Q: What does r²SCAN+rVV10 give for the cadmium diarsenide(1 1 0) surface (space group I4122) (remark: about 0.7 eV more on a face of like energy)?
A: The surface semilocal electron affinity is 3.81 eV and the surface semilocal ionisation energy is 4.42 eV.

Q: What does r²SCAN+rVV10 give for the kesterite Cu2ZnGeTe4(1 0 0) surface (remark: a learned potential puts a cut that couldn't be used 0.13 J/m² lower)?
A: The surface semilocal electron affinity is 4.36 eV and the surface semilocal ionisation energy is 4.55 eV.

Q: What does r²SCAN+rVV10 give for the manganese(II) antimonate(0001) surface (space group P-31m)?
A: The surface semilocal electron affinity is 4.72 eV and the surface semilocal ionisation energy is 6.00 eV.

Q: What does r²SCAN+U+rVV10 give for the 2H-strontium nickelate(10-10) surface (remark: the crystal distorts in a learned potential)?
A: The surface semilocal electron affinity is 2.95 eV and the surface semilocal ionisation energy is 4.69 eV.

Q: What does r²SCAN+U give for the GaMoO3(2 2 -1) surface (space group C2/c) (remark: about 1.3 eV less on a face of like energy)?
A: The surface semilocal electron affinity is 3.56 eV and the surface semilocal ionisation energy is 5.77 eV.